Within HSE06 hybrid DFT, NaLiNb2Se4 in P-3m1 is found to have a calculated least direct gap of 1.59 eV and a calculated band gap with spin-orbit coupling of 0.97 eV.
RaPb3O4 in No. 190 was studied in r2SCAN+SOC, where its valence spin splitting equals 1 meV and its conduction spin splitting equals 0.00 meV.
Mg2ZrZn3 in No. 123 was studied in r2SCAN meta-GGA, where its elastic constant (C11) equals 106 GPa, its elastic constant (C12) equals 64.1 GPa, its elastic constant (C13) equals 52.9 GPa, its elastic constant (C33) equals 103 GPa, its elastic constant (C44) equals 74.8 GPa and its elastic constant (C66) equals 57.4 GPa.
Ca2(O2)Br2 in C2/m was studied in HSE06 hybrid DFT, where its calculated least direct gap equals 4.85 eV and its calculated band gap with spin-orbit coupling equals 4.48 eV.
Within r2SCAN meta-GGA, SrAu2Al2 in No. 139 is found to have a states at the Fermi level of 0.47 per eV per atom.
Within HSE06 hybrid DFT, (H3O)2MgZr2(SO4)6·2H2O in No. 1 is found to have a calculated least direct gap of 4.27 eV and a calculated band gap with spin-orbit coupling of 4.25 eV.
Within r2SCAN+U, SrMn(SeO4)2 in No. 148 is found to have a quadrupole coupling size (Mn) of 8.39 MHz, a highest NQR line (Mn) of 2.52 MHz, a field gradient Vzz (Se) of -1.20 ×10²¹ V/m² and a field gradient's asymmetry (Se) of 0.00.
Within r2SCAN with HSE06 band edges, antisite indium on the strontium sublattice (In(Sr)) in brownmillerite Sr2In2O5 (in the growth that favours it most) is found to have a formation energy with Fermi level at valence band top (charge +1) of -0.55 eV, a formation energy with Fermi level at valence band top (charge 0) of 1.73 eV and a formation energy with Fermi level at valence band top (charge -1) of 4.21 eV.
Within r2SCAN meta-GGA, ZrCo2Ni4 in No. 139 is found to have a mean Bader charge (Zr) of 1.70 e, a mean Bader charge (Co) of 0.05 e and a mean Bader charge (Ni) of -0.45 e.
Within r2SCAN meta-GGA, PdSe2 in C2/c is found to have a rms displacement at 298 K (Pd, a) of 0.085 Å, a rms displacement at 298 K (Pd, b) of 0.099 Å, a rms displacement at 298 K (Pd, c) of 0.080 Å, a rms displacement at 298 K (Se, a) of 0.091 Å, a rms displacement at 298 K (Se, b) of 0.103 Å and a rms displacement at 298 K (Se, c) of 0.085 Å.
A (001)-oriented surface of C20H24N2O14Rb2 in No. 2 (top layer H, then HO2) was studied in r2SCAN+rVV10, where its surface energy equals 0.27 J/m2.
Within r2SCAN meta-GGA, Hf3Al2 in No. 136 is found to have a reflectance (450 nm) of 40 %, a reflectance (550 nm) of 45 %, a reflectance (633 nm) of 51 % and a reflectance (650 nm) of 53 %.